First-principles data

| compound | space group | theory | result | expt. |
|---|---|---|---|---|
| GeSi5 | P-3m1 | Boltzmann equation in r2SCAN+rVV10 | coherence fraction κC/(κP + κC) at 300 K from r2SCAN BTE calculations 0.00 %; κph anisotropy ratio (max/min, 300 K, r2SCAN-BTE) 2.02; r2SCAN BTE phonon thermal conductivity κph in the direction of poorest heat conduction at 300 K 41.65 W/m-K; average relative linewidth ⟨Γ/ω⟩ at 300 K from the r2SCAN phonon Boltzmann equation 0.30 %; average lattice thermal conductivity at 300 K (r2SCAN+rVV10) 69.9 W/m-K | - |
| SrZnGaSi5As2 | P-3m1 | Boltzmann equation in r2SCAN | coherence fraction κC/(κP + κC) at 300 K from r2SCAN BTE calculations 5.37 %; average frequency-normalised phonon broadening at 300 K at the r2SCAN level 0.9 %; average κL at 300 K (BTE, r2SCAN) 12.81 W/m-K | - |
| wurtzite-stannite Cu2ZnGeS4 | Pmn21 | Boltzmann equation in r2SCAN | coherence fraction κC/(κP + κC) at 300 K from r2SCAN BTE calculations 2.00 %; κph anisotropy ratio (max/min, 300 K, r2SCAN-BTE) 1.21; r2SCAN BTE phonon thermal conductivity κph in the direction of poorest heat conduction at 300 K 7.65 W/m-K; average relative linewidth ⟨Γ/ω⟩ at 300 K from the r2SCAN phonon Boltzmann equation 2.60 %; r2SCAN direction-averaged lattice thermal conductivity κL at 300 K 8.63 W/m-K | - |
| NiPtS2Cl2 | R-3m | Boltzmann equation in r2SCAN+rVV10 | coherence fraction κC/(κP + κC) at 300 K from r2SCAN BTE calculations 0.34 %; r2SCAN+vdW average phonon linewidth-to-frequency ratio at 300 K 0.7 % | - |
| Mg2Al2Se5 | P-3m1 | Boltzmann equation in r2SCAN+rVV10 | coherence fraction κC/(κP + κC) at 300 K from r2SCAN BTE calculations 1.97 %; lattice thermal conductivity anisotropy κ_max/κ_min at 300 K (dispersion-corrected r2SCAN) 7.8; r2SCAN BTE phonon thermal conductivity κph in the direction of poorest heat conduction at 300 K 1.07 W/m-K; r2SCAN+vdW average phonon linewidth-to-frequency ratio at 300 K 1.9 %; average κL at 300 K (BTE, r2SCAN) 5.93 W/m-K | - |
| Ag2GaAlTe4 | I-4 | Boltzmann equation in r2SCAN+rVV10 | coherence fraction κC/(κP + κC) at 300 K from r2SCAN BTE calculations 5.04 %; κph anisotropy ratio (max/min, 300 K, r2SCAN-BTE) 1.08; r2SCAN BTE phonon thermal conductivity κph in the direction of poorest heat conduction at 300 K 1.51 W/m-K; average relative linewidth ⟨Γ/ω⟩ at 300 K from the r2SCAN phonon Boltzmann equation 2.90 %; average κL at 300 K (BTE, r2SCAN) 1.59 W/m-K | - |
| Ag2GaAlO4 (silver gallium aluminum oxide) | P-3m1 | Boltzmann equation in r2SCAN | coherence fraction κC/(κP + κC) at 300 K from r2SCAN BTE calculations 0.96 %; maximum-to-minimum directional phonon thermal conductivity ratio at 300 K from the r²SCAN functional 1.07; lowest directional κL at 300 K (r2SCAN) 26.3 W/m-K; average frequency-normalised phonon broadening at 300 K at the r2SCAN level 1.1 %; average κL at 300 K (BTE, r2SCAN) 27.59 W/m-K | - |
| YVO4 | I41/amd | Boltzmann equation in r2SCAN | coherence fraction κC/(κP + κC) at 300 K from r2SCAN BTE calculations 5.00 %; κph anisotropy ratio (max/min, 300 K, r2SCAN-BTE) 1.41; r2SCAN BTE phonon thermal conductivity κph in the direction of poorest heat conduction at 300 K 8.04 W/m-K; average relative linewidth ⟨Γ/ω⟩ at 300 K from the r2SCAN phonon Boltzmann equation 1.90 %; r2SCAN direction-averaged lattice thermal conductivity κL at 300 K 9.13 W/m-K | thermal conductivity = 9.6 W/(m K) (zircon, single crystal, along a, 300 K, undoped) |
| MgZrN2 (magnesium zirconium nitride) | I41/amd | Boltzmann equation in r2SCAN | coherence fraction κC/(κP + κC) at 300 K from r2SCAN BTE calculations 3.65 %; κph anisotropy ratio (max/min, 300 K, r2SCAN-BTE) 1.24; r2SCAN BTE phonon thermal conductivity κph in the direction of poorest heat conduction at 300 K 10.46 W/m-K; average relative linewidth ⟨Γ/ω⟩ at 300 K from the r2SCAN phonon Boltzmann equation 1.79 %; average κL at 300 K (BTE, r2SCAN) 12.16 W/m-K | - |
| LiBC | P63/mmc | Boltzmann equation in r2SCAN | coherence fraction κC/(κP + κC) at 300 K from r2SCAN BTE calculations 0.39 %; κph anisotropy ratio (max/min, 300 K, r2SCAN-BTE) 4.76; r2SCAN BTE phonon thermal conductivity κph in the direction of poorest heat conduction at 300 K 27.12 W/m-K; average relative linewidth ⟨Γ/ω⟩ at 300 K from the r2SCAN phonon Boltzmann equation 0.70 %; average κL at 300 K (BTE, r2SCAN) 95.16 W/m-K; mean phonon thermal conductivity κph at 300 K and 20 nm grain size calculated with the r2SCAN functional 28.3 W/m-K | - |
| half-Heusler NbRuSb | - | Boltzmann equation in r2SCAN+rVV10 | coherence fraction κC/(κP + κC) at 300 K from r2SCAN BTE calculations 0.00 %; κph anisotropy ratio (max/min, 300 K, r2SCAN-BTE) 1.00; r2SCAN BTE phonon thermal conductivity κph in the direction of poorest heat conduction at 300 K 24.44 W/m-K; average relative linewidth ⟨Γ/ω⟩ at 300 K from the r2SCAN phonon Boltzmann equation 0.30 %; average lattice thermal conductivity at 300 K (r2SCAN+rVV10) 24.4 W/m-K | - |